Simulation summary

r2SCAN+SOC run on NaYTiO4 (Pbcm), electrons finished: Seebeck coefficient (1e+18 cm⁻³ doping, 900 K) = -668 μV K⁻¹, Seebeck coefficient (1e+19 cm⁻³ doping, 900 K) = -470 μV K⁻¹, Seebeck coefficient (1e+20 cm⁻³ doping, 900 K) = -272 μV K⁻¹, Seebeck coefficient (1e+21 cm⁻³ doping, 900 K) = -85 μV K⁻¹